DFT results

DFT (r2SCAN) gives InPt2Zr2Sb [I-42d, no. 122] a computed lowest direct bandgap of 1.09 eV and a computed electronic band gap E_g with SOC included of 0.97 eV.